## Sr2(CN2)F2 [P-3m1]
r²SCAN results
Fröhlich polaron constant α of conduction electrons: 3.29
polaronic binding energy of a conduction electron: 164 meV
polaron effective mass m*_p (electron): 1.3 m₀
hole–LO-phonon Fröhlich coupling α_h: 14.5
effective longitudinal optical phonon frequency: 47 meV

## Pd4Ag3Au4 [Immm]
r²SCAN results
calculated E_g (with SOC): 0.00 eV

## RaBe2P2 [I4/mmm]
r²SCAN results
principal EFG component V_zz at the P site: -0.95 ×10²¹ V/m²
η_Q(P): 0.00

## C18H22N4O6 [P-1]
HSE results
calculated energy gap: 4.48 eV

## LiBaB3S6 [Cc]
r²SCAN results
phonon free energy F_ph(50 K): 64 meV/atom
phonon free energy F_ph(100 K): 61 meV/atom
phonon free energy F_ph(200 K): 46 meV/atom
phonon free energy F_ph(298 K): 24 meV/atom
phonon free energy F_ph(600 K): -82 meV/atom
phonon free energy F_ph(1000 K): -276 meV/atom

## ScCu4Ga [F-43m]
r²SCAN results
Sc 3d partial density of states at the Fermi level per eV per Sc atom: 0.10
Cu 3d partial density of states at the Fermi level per eV per Cu atom: 0.016
Ga 4s partial density of states at the Fermi level per eV per Ga atom: 0.00
Ga 4p partial density of states at the Fermi level per eV per Ga atom: 0.11

## C17H16Br2N2 [P21]
r²SCAN+rVV10 results
C–H nearest-neighbor distance: 1.08 Å
C–C nearest-neighbor distance: 1.38 Å
C–N nearest-neighbor distance: 1.42 Å
C–Br nearest-neighbor distance: 1.90 Å

## HfCuGe [P63/mmc]
LDA results
volume: 15.2 Å^3/atom